Calculated properties

Within PW91, Nb3Ti2N5 (I4/mmm) is found to have a unit cell volume of 210.6 Å³, a number of formula units Z of 2 and a volume per atom of 10.53 Å³.